First-principles data

Within r2SCAN + spin-orbit coupling, LaNiRuP2 [I-4m2, No. 119] is found to have a Ru orbital moment for magnetization along the c axis of -0.015 μ_B, a P orbital moment for magnetization along the c axis of 0.002 μ_B, a La orbital magnetic moment (spin quantization axis along a) of 0.000 μ_B and a Ni orbital magnetic moment (spin quantization axis along a) of 0.005 μ_B.